{"formula": "Hf-W-Cr-Mo compound Hf2WCr2Mo", "sg": "C2/m, No. 12", "xc": "MACE-MPA-0 (machine-learned potential)", "remark": "without LO-TO splitting", "top optical phonon [cm-1]": 267}
{"formula": "Ta-Ti-Mo compound TaTiMo10", "sg": "C2/m, No. 12", "xc": "HSE06", "volume [Å³/atom]": 15.6}